crystal	symmetry	theory	volume per atom [Å³/atom]
rhombohedral K2FeSe2O6	R-3m, no. 166	MACE-MPA-0 (machine-learned potential)	16.3